- W2Tc2H3 (Pbam): r²SCAN unit cell volume (Z = 2) 131.0 Å³, volume per atom 9.360 Å³